First-principles data

Compound & Symmetry & Theory & Remark & B/G & Longitudinal wave speed c$_{L}$ [km s⁻¹] & Transverse sound velocity [km s⁻¹] & Average speed of sound [km s⁻¹] & θ$_{Debye}$ [K] & Minimum lattice thermal conductivity [W m⁻¹ K⁻¹] \\
\hline
Ba$_{2}$Ir$_{2}$Ga$_{2}$B & C2/m & r²SCAN & metallic, and in good metals electrons carry most of the heat & 1.87 & 3.10 & 1.73 & 1.92 & 199 & 0.44 \\
SrRh$_{2}$O$_{6}$ & P-31m & r²SCAN & - & 2.52 & 5.48 & 2.79 & 3.13 & 389 & 1.1 \\
TaRh$_{8}$ & I4/mmm & r²SCAN & metallic, and in good metals electrons carry most of the heat & 1.84 & 6.02 & 3.38 & 3.76 & 464 & 1.2 \\
C14H13Ag2NO5P2 & P-1 & r²SCAN+rVV10 & - & 3.13 & 2.91 & 1.38 & 1.55 & 209 & 0.65 \\
Ca$_{3}$Cr$_{2}$Ti$_{3}$O$_{12}$ & Ia-3d & r²SCAN+U & - & 1.92 & 7.64 & 4.24 & 4.72 & 613 & 1.7 \\
Pd6GaBi & P4/mmm & r²SCAN & metallic, and in good metals electrons carry most of the heat & 3.28 & 4.32 & 2.01 & 2.27 & 268 & 0.73 \\
Sr2YCo2GaO7 & Ima2 & r²SCAN+U & - & 2.46 & 5.66 & 2.90 & 3.25 & 408 & 1.1 \\
AgHg$_{2}$InS$_{4}$ & I-42m & r²SCAN+rVV10 & - & 4.80 & 3.56 & 1.44 & 1.63 & 166 & 0.42 \\
Er$_{2}$Mg & I4/mmm & r²SCAN & metallic, and in good metals electrons carry most of the heat & 1.75 & 3.34 & 1.90 & 2.11 & 206 & 0.43 \\
AuInSe$_{2}$ & P-1 & r²SCAN+rVV10 & - & 3.32 & 2.35 & 1.09 & 1.23 & 122 & 0.28 \\
TaMn4Zn & F-43m & r²SCAN & metallic, and in good metals electrons carry most of the heat & 1.39 & 5.00 & 3.03 & 3.35 & 420 & 1.1 \\
magnesium indium telluride & R-3m & r²SCAN+rVV10 & - & 2.07 & 2.92 & 1.58 & 1.76 & 162 & 0.32 \\
Pd6Cu2Ga & Fmmm & r²SCAN & metallic, and in good metals electrons carry most of the heat & 3.27 & 4.72 & 2.20 & 2.48 & 306 & 0.87 \\
WCrIr$_{2}$ & Pmm2 & r²SCAN & metallic, and in good metals electrons carry most of the heat & 1.80 & 5.34 & 3.02 & 3.35 & 411 & 1.1 \\
Pb(AsF$_{6}$)F & P-1 & r²SCAN+rVV10 & - & 2.05 & 3.35 & 1.82 & 2.03 & 260 & 0.72 \\
CuInV4S8 & I-4m2 & r²SCAN & - & 2.24 & 6.00 & 3.18 & 3.55 & 400 & 0.99 \\
Ba$_{8}$PdPt$_{2}$In & P2/m & r²SCAN & metallic, and in good metals electrons carry most of the heat & 2.56 & 2.50 & 1.27 & 1.42 & 117 & 0.21 \\
cobalt phosphosulphide & Pbca & r²SCAN & - & 1.18 & 8.03 & 5.07 & 5.57 & 700 & 1.8 \\
BaCuSb & P63/mmc & r²SCAN+rVV10 & - & 1.51 & 3.94 & 2.34 & 2.59 & 252 & 0.51 \\
FeCoNi$_{2}$ & P4/mmm & r²SCAN & metallic, and in good metals electrons carry most of the heat & 2.40 & 6.07 & 3.14 & 3.52 & 473 & 1.4 \\
NaMg$_{2}$TcN$_{4}$ & Pmn2$_{1}$ & r²SCAN & - & 2.19 & 6.78 & 3.61 & 4.03 & 504 & 1.4 \\
PdPtS$_{2}$ & Pmmm & r²SCAN & - & 4.43 & 4.49 & 1.87 & 2.12 & 237 & 0.65 \\
TiRhGa$_{5}$ & P4/mmm & r²SCAN & metallic, and in good metals electrons carry most of the heat & 2.66 & 4.91 & 2.45 & 2.75 & 326 & 0.86 \\
Cs$_{2}$SrV$_{4}$O$_{12}$ & P4/mmm & r²SCAN & - & 2.13 & 4.94 & 2.65 & 2.96 & 333 & 0.81 \\